First-principles data

According to r²SCAN+D3(BJ), AsP3 (R3m, No. 160) has a volume of the conventional unit cell (hexagonal axes) of 235.6 Å³ and a number of formula units Z of 3.

At the DFT-r2SCAN level, NbFeSn4 (P4/nbm) shows a volume of the conventional unit cell of 253.8 Å³, a number of formula units Z of 2 and a volume per atom of 21.15 Å³.